Simulation summary

[hybrid DFT (HSE06)] Au4Ag2LiCd2 (Cm): conventional cell volume (18 atoms) = 320.3 Å³, volume per atom = 17.79 Å³